Computed values

Task: estimate the hybrid DFT (HSE06) result for the Cu_Ga-Si_As associate in zinc-blende GaAs (F4̄3m) (remark: Cu_Ga–Si_As can rearrange into a lower defect).
Answer: association energy (Fermi level at the valence band maximum, energy cost of separating the pair) 0.44 eV, association energy (Fermi level in the middle of the gap, energy cost of separating the pair) -0.25 eV, association energy (Fermi level at the conduction band minimum, energy cost of separating the pair) -0.95 eV and association energy (neutral defects, energy cost of separating the pair) 0.44 eV

Q: What does r2SCAN+rVV10 give for Cd₃Ta(H₂PO₃)₈·4H₂O (P1)?
A: The volume per atom is 10 A^3/atom.